First-principles data

According to r2SCAN+rVV10, AgBaLaSSe2 (Cmcm, orthorhombic) has an average atomic basin volume of silver from Bader analysis of 20.6 Å3, an average atomic basin volume of barium from Bader analysis of 27.1 Å3, an average atomic basin volume of lanthanum from Bader analysis of 21.1 Å3, an average atomic basin volume of selenium from Bader analysis of 34.2 Å3 and an average atomic basin volume of sulfur from Bader analysis of 27.2 Å3.
At the r2SCAN level, La2RhPt3Sn4 (P-4m2) shows a number of electrons in occupied 5d states per La atom of 2.0, a barycentre of the filled part of the La 5d band referenced to the Fermi energy of -2.47 eV, a number of electrons in occupied 4f states per La atom of 0.2, a barycentre of the filled part of the La 4f band referenced to the Fermi energy of -1.87 eV, a number of electrons in occupied 4d states per Rh atom of 8.5 and a barycentre of the filled part of the Rh 4d band referenced to the Fermi energy of -2.25 eV.
According to r2SCAN, Hf4BCS2 (P2/m) has a nearest-neighbour bond length d(Hf–C) of 2.31 Å, a nearest-neighbour bond length d(Hf–B) of 2.33 Å and a nearest-neighbour bond length d(Hf–S) of 2.67 Å.
At the r2SCAN + spin-orbit coupling level, holes in CoSi3Tb (I4mm, tetragonal) (remark: The undoped crystal's own electrons and holes change the coefficient by 10 μV/K or more up to 10²¹ per cm³ at 300 K, up to 10²¹ at 600 K and up to 10²¹ at 900 K, and the second set's often at heavier doping and lower temperature too. Those values, of which some even have their sign reversed, hang on the overlap, and on giving electrons and holes the same relaxation time) shows a Seebeck coefficient at 600 K and a carrier concentration of 1e+18 cm⁻³ of 0 uV/K, a Seebeck coefficient at 600 K and a carrier concentration of 1e+19 cm⁻³ of 0 uV/K, a Seebeck coefficient at 600 K and a carrier concentration of 1e+20 cm⁻³ of 0 uV/K and a Seebeck coefficient at 600 K and a carrier concentration of 1e+21 cm⁻³ of 2 uV/K.